Calculated properties

CuCo2Fe3(PO4)6 in P1 / r²SCAN+U / Cu 3d projected DOS at the Fermi level (states/eV per Cu atom) 0.033 / Co 3d projected DOS at the Fermi level (states/eV per Co atom) 0.33 / Fe 3d projected DOS at the Fermi level (states/eV per Fe atom) 0.066 / P 3p projected DOS at the Fermi level (states/eV per P atom) 0.003 / O 2p projected DOS at the Fermi level (states/eV per O atom) 0.13
Pt4Ge3Sb2Te3 in R3 / HSE / theoretical electronic band gap 0.39 eV